Calculated properties

Co2(OH)3Br (space group C2/m), at 300 K; r²SCAN+U; median phonon MFP for thermal transport: 25 nm; median group velocity of heat-carrying phonons: 2.5 km/s; median lifetime of heat-carrying phonons: 8.9 ps